Simulation summary

tetragonal BaMgO<sub>2</sub> in P4/nmm
functional: r²SCAN
electron effective mass for density of states calculations: 0.56 m_0
CB effective density of states at room temperature: 1.1e+19 cm⁻³
ΔE to next CB: 1.65 eV
effective hole mass: 1.5 m_0
valence-band density-of-states effective mass: 14 m_0
300 K effective density of valence-band states N<sub>V</sub>: 1.2e+21 cm⁻³